DFT results

SnPbGe3Si3 (Pm, #6) / DFT (PBEsol) / volume of the unit cell 199.7 Å³ / number of formula units Z 1